| formula | symmetry | case | method | result |
|---|---|---|---|---|
| PtPd3Hf4 | Pm | - | r2SCAN meta-GGA | computed electronic band gap 0.00 eV |
| MgP2 | P43212 | S on P's site, site 8b at 0.02 0.02 0.63 | r²SCAN with HSE06 band edges | E_ZPL (hole capture, initial charge 0) 1.39 eV; relaxation energy for hole capture in charge state 0 0.85 eV; mean energy of the phonons coupled to hole capture by a centre of charge 0 19 meV; lower bound on the Huang–Rhys factor S for hole capture in charge state 0 44.7; classical NMP hole-capture barrier (initial charge state 0) 0.09 eV; peak emission energy Eem for hole capture at charge 0 (if radiative) 0.54 eV |